Calculated properties

CrSnF4 (space group #109) / r2SCAN+U / cell volume 375.1 Å³ / number of atoms in the cell 24 / volume per atom 15.63 Å³
TlRh3O6 (space group #2) / DFT (r2SCAN) / unit-cell volume 530.8 Å³ / number of formula units Z 4
MoCo2Ga (space group #139) / DFT (PBEsol) / unit cell volume (8 atoms) 96.58 Å³
TaMnIrAl (space group #216) / DFT (PBEsol) / unit cell volume 222.6 Å³ / number of atoms in the cell 16